Computed values

| Formula | Symmetry | Case | Theory | Result |
|---|---|---|---|---|
| monoclinic VSbF$_5$ | C2/c | - | r2SCAN+U | net magnetic moment μ 0.00 Bohr magnetons per atom |
| hexagonal SrP | P$\bar{6}$2m | neutral P-site vacancy (V$_{\mathrm{P}}$), site 2e at 0 0 0.31, P-rich | r2SCAN+rVV10 | defect formation energy 2.47 eV |